Within r²SCAN with HSE06 band edges, the point defect Zr_La in RbLaW2O8 [C2/m] (remark: further charges may be stable) is found to have a unpaired electrons (charge +1) of 0.00, a unpaired electrons (charge 0) of 1 and a unpaired electrons (charge -1) of 0.00.
Within r²SCAN with HSE06 band edges, the point defect Ag_Sb in AgGeSbO5 [C2/c] (remark: further charges may be stable) is found to have a unpaired electrons (charge 0) of 0.00, a unpaired electrons (charge -1) of 1 and a unpaired electrons (charge -2) of 0.00.
The point defect F_O in monoclinic Ba2BiTaO6 (8j site at (0.03, 0.27, 0.31)) was studied in r²SCAN with HSE06 band edges (remark: The perfect crystal gains by a distortion that a defect or a carrier set off in another calculation, so it is probably unstable at 0 K, and these numbers are for the undistorted form), where its unpaired electrons (charge +1) equals 0.00, its unpaired electrons (charge 0) equals 1 and its unpaired electrons (charge -1) equals 0.00.
Within r²SCAN with HSE06 band edges, the point defect V_O in Sm2CoScO6 [P21/c] (4e (0.33, 0.03, 0.24)) (remark: further charges may be stable) is found to have a unpaired electrons (charge +1) of 1 and a unpaired electrons (charge 0) of 0.00.
The point defect Ba_i in Ba3NF3 [P21/m] was studied in r²SCAN with HSE06 band edges, where its unpaired electrons (charge +2) equals 0.00, its unpaired electrons (charge +1) equals 1 and its unpaired electrons (charge 0) equals 2.
Interstitial N in orthorhombic BeSiN2 [Pna21] was studied in r²SCAN with HSE06 band edges, where its unpaired electrons (charge +2) equals 1, its unpaired electrons (charge +1) equals 2, its unpaired electrons (charge 0) equals 1, its unpaired electrons (charge -1) equals 0.00 and its unpaired electrons (charge -3) equals 0.00.
Within r²SCAN with HSE06 band edges, the point defect V_Ca in Ca4MgSi2N6 [Fddd] (at (x, y, z) = (0.12, 0.12, 0.47), Wyckoff 16g) (remark: further charges may be stable) is found to have a unpaired electrons (charge -1) of 1 and a unpaired electrons (charge -2) of 0.00.
Vanadium on the Y site in zircon-type YVO4 was studied in r²SCAN with HSE06 band edges, where its unpaired electrons (charge +2) equals 0.00, its unpaired electrons (charge +1) equals 1, its unpaired electrons (charge 0) equals 2 and its unpaired electrons (charge -1) equals 3.